Calculated properties

Task: estimate the r²SCAN+rVV10 result for AgCd3Pd(PO4)3 [C2/c].
Answer: volume of the unit cell (80 atoms) 1006 Å³

Task: estimate the r²SCAN result for Cu2AlTeSe2 [Cmc21].
Answer: volume of the unit cell 550.8 Å³, number of atoms in the cell 24 and volume per atom 22.95 Å³

Task: estimate the SevenNet-l3i5 (machine-learned potential) result for rhombohedral PtPd3Ga4 [R3].
Answer: volume of the unit cell (hexagonal axes, 24 atoms) 366.5 Å³

Task: estimate the r²SCAN result for rhombohedral PtB [R-3m].
Answer: volume of the unit cell (hexagonal axes) 139.7 Å³ and number of atoms in the cell 12

Q: What does r²SCAN give for rhombohedral Li3AlGe [R3m]?
A: The volume of the unit cell (hexagonal axes) is 232.2 Å³ and the number of formula units Z is 3.

Q: What does GGA-PBE give for trigonal Cd3Se2Te [P3m1]?
A: The volume of the unit cell (6 atoms) is 191.3 Å³.

Task: estimate the r²SCAN+rVV10 result for tetragonal In2TeSe2 [I41md].
Answer: volume of the unit cell (20 atoms) 679.4 Å³

Q: What does r²SCAN give for tetragonal Mn3Fe5As4 [P4mm]?
A: The volume of the unit cell is 173.9 Å³, the number of atoms in the cell is 12 and the volume per atom is 14.49 Å³.

Q: What does WC give for LiGaC4N4 [P-43m]?
A: The volume of the unit cell is 211.0 Å³ and the number of atoms in the cell is 10.

Task: estimate the PET-OMat-S (machine-learned potential) result for monoclinic Sc4HfZrN4 [C2/m].
Answer: volume of the unit cell (20 atoms) 284.3 Å³

Task: estimate the r²SCAN+rVV10 result for trigonal K9I8 [P-3m1].
Answer: volume of the unit cell 773.3 Å³ and number of atoms in the cell 17

Q: What does SevenNet-0+D3(BJ) (machine-learned potential) give for Y2InGaC2O2 [P3m1]?
A: The volume of the unit cell is 117.7 Å³ and the number of formula units Z is 1.